Simulation summary

DFT-r2SCAN predicts that triclinic Dy2 O14 S2 Te2 Zn1 (P-1) has a bulk over shear modulus of 1.65, a longitudinal sound speed of 4.19 km/s, a transverse sound speed of 2.43 km/s, a mean sound speed of 2.69 km/s, a Debye temperature of 336 K and a minimum lattice thermal conductivity of 0.88 W/(m K).